Task: estimate the DFT-PBEsol result for CoCuAl (I4mm).
Answer: cell volume V (6 atoms) 69.60 Å³

Task: estimate the PET-OMAD-S (machine-learned potential) result for Al3Si (Pm-3m).
Answer: cell volume V 61.53 Å³, number of formula units Z 1 and volume per atom 15.38 Å³